Simulation summary

With PBEsol, we obtain for LaMn2SiN [Cmcm] (+0.75% uniaxial strain along [100]) a net moment of 0.0 μB per atom.
Calculations on BaCuMnSe3 [P2_1/m] with PBEsol yield a net moment of 0.7 μB per atom.
Calculations on Li2PbOsCl8 [P-1] with r2SCAN+rVV10 yield a net moment of 0.0 μB per atom.
Calculations on BaSrTiRuO6 [F-43m] with MS-PBEl yield a net moment of 0.2 μB per atom.